| Formula | Symmetry | Case | Functional | Remark | E_form (EF at midgap) [eV] |
|---|---|---|---|---|---|
| BaMg3(CO3)4 | R32 | native O interstitial (O_i), optimal growth conditions for forming the defect | r2SCAN with HSE06 band edges | further charges may be stable | 1.95 |
| strontium nitrate | Pa-3 | F replacing O (F_O), chemical potentials set by the host's decomposition products | r2SCAN with HSE06 band edges | - | 2.44 |
| calcium aluminum antimonide (Ca5Al2Sb6) | Pbam | Ge replacing Sb (Ge_Sb), 4h site at (0.02, 0.4, 0.5), under the most favorable growth conditions for the defect | r2SCAN+rVV10 with HSE06 band edges | further charges may be stable | 0.35 |
| Pb2(BO3)Br | P321 | F replacing O (F_O), optimal growth conditions for forming the defect | r2SCAN with HSE06 band edges | further charges may be stable | 0.89 |
| orthorhombic perovskite scandium aluminate | - | missing Al atom (v_Al), optimal growth conditions for forming the defect | r2SCAN with HSE06 band edges | - | 0.43 |
| alpha-Bi2O2(SeO3) | - | Er replacing Bi (Er_Bi), Wyckoff 8d, x = 0.11, y = 0.09, z = 0.47, optimal growth conditions for forming this defect | r2SCAN+rVV10 with HSE06 band edges | - | -0.01 |
| rubidium zinc beryllium fluoride (RbZnBe3F9) | P-6c2 | Al replacing Be (Al_Be), optimal growth conditions for forming the defect | r2SCAN with HSE06 band edges | - | 0.65 |
| indium gallium sulfide (InGaS3) | Cmc21 | Sn replacing In (Sn_In), optimal growth conditions for forming the defect | r2SCAN+rVV10 with HSE06 band edges | - | 0.13 |
| KBi4F13 | I-4 | Ba on K's site, in the growth that favours it most | r2SCAN with HSE06 band edges | - | -0.83 |
| C-type lanthanum oxide | - | Pr replacing La (Pr_La), Wyckoff 24d, x = 0.28, y = 0, z = 0.25, optimal growth conditions for forming this defect | r2SCAN with HSE06 band edges | further charges may be stable | -0.01 |
| MgCoBO4 | Pnma | Si replacing B (Si_B), optimal growth conditions for forming the defect | r2SCAN with HSE06 band edges | - | 1.03 |
| calcium gallium nitride (Ca3Ga2N4) | C2/c | Ga antisite on the N site (Ga_N), at (0.12, 0.33, 0.02), Wyckoff 8f, defect E_form minimized over allowed chemical potentials | r2SCAN with HSE06 band edges | further charges may be stable | 4.45 |
| YBO2Se | Cmc21 | F replacing Se (F_Se), optimal growth conditions for forming the defect | r2SCAN with HSE06 band edges | further charges may be stable | 1.67 |
| calcium scandium sulfide (CaSc2S4) | Pnma | La replacing Ca (La_Ca), optimal growth conditions for forming the defect | r2SCAN with HSE06 band edges | - | -0.76 |
| B3 zinc oxide | - | Li interstitial (Li_i), optimal growth conditions for forming the defect | r2SCAN with HSE06 band edges | - | -0.46 |
| titanite-type CaAlTaO5 | - | missing Al atom (v_Al), optimal growth conditions for forming the defect | r2SCAN with HSE06 band edges | - | 2.31 |
| lithium indium molybdenum oxide (LiInMo3O8) | P3m1 | missing Li atom (v_Li), optimal growth conditions for forming the defect | r2SCAN with HSE06 band edges | further charges may be stable | 0.30 |
| Bi6TeO12 | R-3 | native Bi interstitial (Bi_i), optimal growth conditions for forming the defect | r2SCAN+rVV10 with HSE06 band edges | further charges may be stable | 3.97 |
| Ga2GeTe | I-42d | Mg on Ga's site, in the growth that favours it most | r2SCAN+rVV10 with HSE06 band edges | - | 1.12 |
| cadmium zinc telluride (CdZn2Te3) | Cc | native Zn interstitial (Zn_i), optimal growth conditions for forming the defect | r2SCAN+rVV10 with HSE06 band edges | - | 1.94 |
| zinc gallate | Imma | missing Ga atom (v_Ga), at (0, 0.25, 0.63), Wyckoff 4e, for the growth condition that minimizes the defect's E_f | r2SCAN with HSE06 band edges | - | 4.70 |
| Ru2HfSi | Fm-3m | C on Si's site, in the growth that favours it most | r2SCAN with HSE06 band edges | further charges may be stable | 4.18 |
| zinc beryllium selenide (ZnBe3Se4) | P-43m | native Be interstitial (Be_i), optimal growth conditions for forming the defect | r2SCAN with HSE06 band edges | - | 2.81 |
| HoAsO4 | I41/amd | N on O's site, in the growth that favours it most | r2SCAN with HSE06 band edges | - | 3.42 |